compound, symmetry, system, experimental value, theory, remark, result
Sc5MgIn3, P63/mcm, -, -, r²SCAN, -, compression modulus 68 GPa
RbSnBr2Cl, "I4/mcm, tetragonal", -, -, r2SCAN+rVV10, -, electron band mass 0.39 m_0
Hf7N8(11-2), "P-1, triclinic", -, -, r²SCAN, -, surface energy γ 1.6 J m-2
Ni5CuB2, Immm, -, -, r²SCAN, -, volume-normalized absorption cross section of a small nanosphere in water (400–700 nm) 18 μm²/μm³; volume-normalized absorption cross section of a small nanosphere in water (700–1350 nm) 5.2 μm²/μm³
KTlMn2Cl6, C2/c, -, -, r2SCAN+U+rVV10, -, electron DOS effective mass 4.0 m_0; conduction band effective density of states Nc at 300 K 2e+20 cm^-3; E(next same-spin CB) − E(lowest CB) 0.04 eV; valence-band hole effective mass 14 m_0; density-of-states mass md* for holes 9.2 m_0; effective density of states in the valence band at 300 K 7.1e+20 cm^-3
In7GaO12, "C2/c, monoclinic", conduction electrons, -, r2SCAN with spin–orbit coupling, -, maximum S²σ/τ at 300 K 1.9 ×10¹⁰ W/(m K² s); maximum S²σ/τ at 600 K 5.2 ×10¹⁰ W/(m K² s); maximum S²σ/τ at 900 K 9.3 ×10¹⁰ W/(m K² s)
CaLa2CoO6, "P-1, triclinic", -, -, r2SCAN+U, -, effective density of states in the valence band at 300 K 2e+20 cm^-3; separation of the two highest valence bands in the VBM spin channel 0.03 eV; energy distance to the opposite-spin VBM 0.09 eV
P6/mmm YSi2(10-10) on I4/mmm Bi2O2Se(103), -, -, -, r2SCAN+rVV10 with HSE06 band edges, this method failed a lab check: a barrier's change between two metals on one substrate, hole injection barrier 0.954 eV
Sc2IrCuIn4, "Amm2, orthorhombic", -, -, r²SCAN, -, number of electrons in occupied 3d states per Sc atom 1.8; normalized first moment of the occupied Sc 3d projected density of states about EF -1.80 eV; number of electrons in occupied 5d states per Ir atom 8.2; normalized first moment of the occupied Ir 5d projected density of states about EF -2.57 eV; number of electrons in occupied 3d states per Cu atom 9.7; normalized first moment of the occupied Cu 3d projected density of states about EF -3.51 eV
FePt2Co, "Pmmm, orthorhombic", -, -, r²SCAN, -, formation energy from the elements -0.3 eV atom⁻¹
Nb5Ge3, I4/mcm, -, resistivity = 118.2 μΩ cm, r²SCAN, -, resistivity ρ at 300 K 34 uOhm cm
CuZr2N3(10-12), "P63/mmc, hexagonal", -, -, r²SCAN, -, surface energy γ 1.8 J m-2